Simulation summary

Within r2SCAN, AuSc5Se4 (I4/m) is found to have an elastic constant (C16) of -18.4 GPa. Within r2SCAN, the (101) face of RbTaN2 (I-42d) is found to have a surface energy of 1.5 J/m2. Hg6As2Br2Cl (P-1) was studied in r2SCAN+rVV10, where its mean Bader basin volume (Hg) equals 27.1 Å³, its mean Bader basin volume (As) equals 23.4 Å³, its mean Bader basin volume (Br) equals 31.0 Å³ and its mean Bader basin volume (Cl) equals 28.0 Å³. C24H22O4 (P-1) was studied in r2SCAN+rVV10, where its mean electron effective mass equals 3.50 m_e.